Within r2SCAN with HSE06 band edges, interstitial hydrogen in Bi4O11V2 (space group P-1) is found to have a number of unpaired electrons in the +1 charge state of 0.00 and a number of unpaired electrons in the 0 charge state of 1.

Within HSE06 hybrid DFT, C on O's site next to interstitial Na in α-quartz SiO2 (space group P3221) (remark: C_O–Na_i(+3) may not be converged; the host may rearrange around C_O–Na_i(+3); shallow levels aren't counted) is found to have a most positive stable charge state of 3 e.

a film of crystalline Hf3TiN4 on ZrO2 was studied in r2SCAN with HSE06 band edges (remark: a learned potential made the glass; doubtful), where its p-type Schottky barrier equals 4.296 eV.

Pb4PoS3 (space group Amm2) was studied in r2SCAN+rVV10, where its energy above hull (E_hull) equals 56 meV/atom, its E_coh per atom equals 3.54 eV atom⁻¹, its theoretical density equals 8.12 g/cm3 and its formation energy with SOC equals -0.414 eV atom⁻¹.